Simulation summary

Calculations on Ag₃InAl₂Se₆ [I4̄] with HSE06 yield a volume of the conventional unit cell of 1245 Å³, a number of atoms in the cell of 48 and a volume per atom of 25.93 Å³.